DFT results

With r²SCAN with spin–orbit coupling, we obtain for CdGe3Br8 (R-3m, no. 166) a VB spin splitting of 0.00 meV, an α (VB spin splitting) of 0.00 eV Å, a conduction-band spin splitting of 0.00 meV and a spin-splitting strength α in the conduction band of 0.00 eV Å. Calculations on Cs2Mn(SO4)F3 (P21/c) with r²SCAN+U yield an effective mass of holes at 3° to the a-axis of 3.1 m_0. With DFT (r2SCAN), we obtain for Sb-121 Mossbauer data on ScZrSb (I4/mmm, no. 139) a Sb Mössbauer isomer shift with respect to InSb of 2.12 mm/s, an electric quadrupole interaction parameter eQV_zz for antimony of 0.20 mm/s, an antimony electric field gradient (Vzz) of -0.46 ×10²¹ V/m² and an electric field gradient asymmetry η at the antimony nucleus of 0.00. With DFT (r2SCAN), we obtain for Y5As3 (P63/mcm, no. 193) an average Y Bader charge of 1.34 e and an average As Bader charge of -2.09 e. Calculations on RbKAuBi (Ama2, no. 40) with r²SCAN+D3(BJ)-ATM yield a low-frequency dielectric constant of 13.0. Calculations on ordered PbZr0.5Ti0.5O3 (Cm, no. 8) with DFT (r2SCAN) yield an elastic stiffness C46 of 9.9 GPa. Calculations on CdAl2SiP4 (Pc, no. 7) with DFT (r2SCAN) yield a calculated density of 3.16 g cm⁻³, a signed distance to the hull of all other phases (positive above) of 22 meV/atom and a crystal binding energy relative to isolated atoms of 3.80 eV atom⁻¹. With DFT (r2SCAN), we obtain for SrCuAu (P-6m2, no. 187) a DOS(EF) of 0.34 per eV per atom. Calculations on YAl3N4 (Cm, no. 8) with DFT (r2SCAN) yield a Fröhlich effective mass for holes of 4.3 m_0 and a Fröhlich effective mass for electrons of 0.29 m_0. With DFT (r2SCAN), we obtain for Sm(SO4)(OH) (P21/c, no. 14) (300 K) a lattice thermal conductivity of 2.4 W m-1 K-1, a κL (isotopically pure) of 2.4 W m-1 K-1, a lattice thermal conductivity κL for 100 nm grains of 2.0 W m-1 K-1, a phonon thermal diffusivity of 1.0 mm²/s and a constant-volume heat capacity of 2.33 MJ/(m³ K). With r²SCAN+U+rVV10, we obtain for KYCrCl6 (C2/c, no. 15) a mean Cr spin magnetic moment including the spin polarization it induces of 4 Bohr magnetons. With r²SCAN+U, we obtain for Li2TiO3 (Imm2, no. 44) a calculated density of 3.53 g cm⁻³ and a signed distance to the hull of all other phases (positive above) of 17 meV/atom. In the lab, Li2TiO3 (C2/c) shows a density of 3.46 g/cm³. Calculations on rhombohedral Sb2Te3 (uniaxially strained by -0.8% along [1-100]) with r²SCAN+D3(BJ) yield a lowest optical phonon frequency at Γ (imaginary shown as negative) of 47.88 1/cm. With HSE06+D3, we obtain for thiourea phase I (CH4N2S) (at a pressure of 2 GPa) a computed energy band gap of 4.35 eV. With DFT (r2SCAN), we obtain for Cu2MgSiS4 (Pmn21, no. 31) a m*_DOS (electrons) of 0.29 m_0, a 300 K effective density of conduction-band states NC of 3.9e+18 cm^-3, an energy difference between the first and second conduction bands of 0.38 eV, a valence-band hole effective mass of 1.3 m_0, a density-of-states mass md* for holes of 1.6 m_0 and a 300 K effective density of valence-band states NV of 5.1e+19 cm^-3. With hybrid DFT (HSE06), we obtain for Zn vacancy in ZnBr2 (I41/acd) a donor level (+1/0) above Ev of 0.74 eV, a donor ionization energy (+1/0) of 3.77 eV, an acceptor ionization energy (0/-1) of 1.63 eV, an acceptor level (0/-1) below Ec of 2.89 eV, a double acceptor level (-1/-2) above Ev of 1.91 eV and a double acceptor level (-1/-2) below Ec of 2.61 eV. Calculations on BiBr3 (C2/m) with r²SCAN+rVV10 yield a mean Bi Bader volume of 21.8 Å³ and a mean Br Bader volume of 39.2 Å³. With r²SCAN+rVV10, we obtain for RbCeTe2 (R-3m) a rigidity modulus of 16.5 GPa, an E of 41.5 GPa, a Poisson's ratio of 0.26, a calculated density of 5.02 g cm⁻³, a bulk modulus −V(∂P/∂V) of 28.6 GPa and a Ranganathan–Ostoja-Starzewski anisotropy index of 1.1. With AM05, we obtain for Y2VAsO8 (I-4, no. 82) a mean atomic volume of 11.7 Å^3/atom. With DFT (r2SCAN), we obtain for LiLaO2 (P21/c) an elastic stiffness C46 of 4.1 GPa. With PBEsol+DMFT, we obtain for Ti2GeO (R-3m, no. 166) a computed energy band gap of 0.00 eV. With DFT (r2SCAN), we obtain for Mg2PtGa6 (C2/m) an elastic stiffness C44 of 18.7 GPa, an elastic stiffness C55 of 16.3 GPa, an elastic stiffness C66 of 5.0 GPa, an elastic stiffness C15 of 7.6 GPa, an elastic stiffness C25 of -7.4 GPa and an elastic stiffness C35 of -1.0 GPa. With r²SCAN+rVV10 with HSE06 band edges, we obtain for the SnF3(100)/FeSi(100) heterointerface a ΔEv (SnF3 relative to FeSi) of -1.78 eV and a ΔEc (SnF3 relative to FeSi) of 0.737 eV. With optPBE-vdW, we obtain for Hf2V3Co (R-3m, no. 166) (uniaxially strained by -2% along [11-20]) a mean atomic volume of 15.6 Å^3/atom. Calculations on C8H8O4W (Aea2, no. 41) with r²SCAN+rVV10 shifted to the HSE06 gap yield an optical absorption edge at 1 μm⁻¹ (direct transitions only) of 4.18 eV, a computed energy difference ΔE (absorption onset minus band gap) of 0.05 eV, an optical absorption edge at 10 μm⁻¹ (direct transitions only) of 4.27 eV, a coefficient of direct absorption for 589 nm light of 0.00 per μm and a maximum theoretical PV efficiency for a 0.5-micrometer-thick absorber (direct absorption only) of 0.0 %. With DFT (r2SCAN), we obtain for PaCoAl (P-62m, no. 189) an Al 3p electron count per atom (filled states) of 2.0 and a centroid of the occupied Al 3p PDOS (EF = 0) of -2.80 eV. Calculations on Nb2O3 (C2/c, no. 15) with DFT (r2SCAN) yield an elastic stiffness C11 of 347 GPa, an elastic stiffness C12 of 144 GPa, an elastic stiffness C13 of 178 GPa, an elastic stiffness C22 of 451 GPa, an elastic stiffness C23 of 188 GPa and an elastic stiffness C33 of 301 GPa. With r²SCAN+rVV10, we obtain for WO(P2O7) (Pnma, no. 62) a tungsten electric field gradient (Vzz) of -14.1 ×10²¹ V/m² and an electric field gradient asymmetry η at the tungsten nucleus of 0.45. Calculations on the InSe/GeH vdW heterojunction with r²SCAN+rVV10 yield an areal binding energy of 7.89 meV/Å², an interlayer distance d of 2.687 angstrom and an interfacial dipole step ΔV of 0.004 eV. With r²SCAN+rVV10, we obtain for MgGa2Te4 (I-42m) an effective mass of holes in the a–b plane of 0.46 m_0 and a mh* (∥ c) of 0.81 m_0. With hybrid DFT (HSE06), we obtain for the (11-20) surface of CdZnTeSe (R3m) (ending in CdZnTeSe over CdZnTeSe, from the bulk band edges) a surface ionization potential (IP) of 5.84 eV. Calculations on monolayer WSi2N4 on Cr(110) with r²SCAN+rVV10 with HSE06 band edges (remark: this method failed a lab check: a barrier's change between two contacts, against spectra) yield an Ec − EF at the interface of 0.448 eV and an EF − Ev at the interface of 2.246 eV.